Simulation summary

1. Cs4IO5 (I4): r2SCAN+rVV10 shifted to the HSE06 gap calculated absorption onset relative to the band gap 1.45 eV, direct absorption edge (α = 10 μm⁻¹) 3.56 eV, linear absorption coefficient (direct transitions, 589 nm) 0.00 per μm, ideal solar conversion efficiency of a 0.5 micron thick PV cell without phonon-assisted absorption 1.8 %
2. β-Al0.5Ga1.5O3/β-AlGaO3 on β-AlGaO3(−201): a dielectric-dependent hybrid + SOC (remark: this method failed a lab check: barrier for holes) VBO (β-Al0.5Ga1.5O3 relative to β-AlGaO3) 0.167 eV
3. Cr3Se3S (Cm): HSE06 calculated bandgap energy 0.00 eV
4. Mg6Pd2Pt (P-3m1): r²SCAN absorptive part of the interband relative permittivity at 0.5 eV 55, absorptive part of the interband relative permittivity at 0.75 eV 58, absorptive part of the interband relative permittivity at 1 eV 26, absorptive part of the interband relative permittivity at 1.25 eV 17, absorptive part of the interband relative permittivity at 1.5 eV 11, absorptive part of the interband relative permittivity at 2 eV 11
5. wurtz-stannite Ag2CdSiS4, vacancy on the S sublattice, 2a site at (0, 0.39, 0.87): r2SCAN with HSE06 band edges (2+/0) charge transition level above the VBM 0.52 eV, (2+/0) charge transition level below the CBM 1.68 eV, (0/-) charge transition level above the VBM 1.82 eV, (0/-) charge transition level below the CBM 0.38 eV, (-/2-) charge transition level above the VBM 2.12 eV, (-/2-) charge transition level below the CBM 0.08 eV
6. Zr4N (Cmce), (221) surface: r2SCAN+rVV10 γ_surf 2.09 J m-2
7. YZr2P3 (Immm): r²SCAN absorptive part ε_2 of the interband dielectric function averaged from 800 to 2500 nm 15
8. PdPbS (Pca21): PET-OMat-S (machine-learned potential) mean atomic volume 21.3 Å³ per atom
9. NiRu4Ir5 (P4/mmm): r²SCAN absorptive part of the interband relative permittivity at 0.5 eV 216, absorptive part of the interband relative permittivity at 0.75 eV 109, absorptive part of the interband relative permittivity at 1 eV 66, absorptive part of the interband relative permittivity at 1.25 eV 51, absorptive part of the interband relative permittivity at 1.5 eV 46, absorptive part of the interband relative permittivity at 2 eV 40
10. BiFe6O2(PO4)6 (Pm): r2SCAN+U electronic density of states at the Fermi level N(E_F) 0.17 per eV per atom
11. Sr2InIrO6 (Fm-3m): r²SCAN minimum Ir–O interatomic distance 1.95 Å, minimum In–O interatomic distance 2.10 Å, minimum Sr–O interatomic distance 2.86 Å
12. monolayer ZrNCl on TaC(100): r2SCAN+rVV10 rigid work of separation 0.672 J m-2, monolayer–substrate separation 2.905 Å, contact work function 3.642 eV, sheet-induced vacuum level shift 1.006 eV
13. ordered ScZr0.5Ti0.5N2 (P2/m): r²SCAN unscreened Drude ħω_p 5.61 eV, unscreened plasma energy (minimum over polarisation directions) 5.34 eV, lowest plasmon energy 2.16 eV, energy width of the transparent range above the plasmon 0.00 eV, plasmonic figure of merit −ε′/ε″ at 633 nm 0.98, solar-weighted absorptance of an optically thick sample 42 %
14. non-crystalline Si0.63B0.23Al0.14Ox: r2SCAN with HSE06's shift (remark: a learned potential made the glass) calculated optical band gap E_g from the Tauc plot 7.25 eV, n(633 nm) 1.494
15. Ag2Zn3F8 (C2/m): r²SCAN mean atomic volume 13.9 Å³ per atom
16. Sc2Ir6B (Fm-3m), (1 1 1) surface, 4.6 Å thick film: LDA density of states within about 0.2 eV of the Fermi energy 0.703 states/eV per atom
17. CaZn2S2Te (P3m1): PET-MAD-S 1.6+D3(BJ) (machine-learned potential) enthalpy of formation -1.18 eV/atom
18. Cs2Y2PaS6 (C2/m): r2SCAN+rVV10 net spin moment 0.09 μ_B/atom
19. bismuth sulfide (Bi2S3) (R-3c): HSE06 + SOC Seebeck tensor component S_aa at 600 K without doping 479 μV/K, Seebeck tensor component S_aa at 900 K without doping 318 μV/K, undoped c-axis Seebeck coefficient at 600 K -28 μV/K, undoped c-axis Seebeck coefficient at 900 K -24 μV/K
20. ScPd6Bi (P4/mmm): BEEF-vdW enthalpy of formation -0.54 eV/atom
21. Li2BeSiTe4 (I-4), Co at the Li position (site 1 of 2), 1 of 8 replaced: optB86b-vdW calculated HOMO-LUMO energy gap ΔE_HL 0.000 eV
22. junction between germanium and SiGe (Ge content 68.75%), (110) orientation, at the in-plane lattice constant of Ge: HSE06 + SOC CBO (Si0.3125Ge0.6875 relative to Ge) -0.0305 eV, VBO (Ge relative to Si0.3125Ge0.6875) 0.207 eV, calculated band gap E_g of Ge 0.716 eV, calculated band gap E_g of Si0.3125Ge0.6875 0.893 eV
23. Ge3N4 (P31c), As on Ge's site, site 6c at 0.08 0.51 0, in equilibrium with the phases into which the crystal would decompose: r2SCAN with HSE06 band edges (remark: further charges may be stable) defect formation energy E^f for a mid-gap Fermi level 1.77 eV
24. BaFeSn2F8 (P-1): r2SCAN+U elastic constant C11 56.2 GPa, elastic constant C12 43.2 GPa, elastic constant C13 33.9 GPa, elastic constant C22 55.5 GPa, elastic constant C23 32.8 GPa, elastic constant C33 93.4 GPa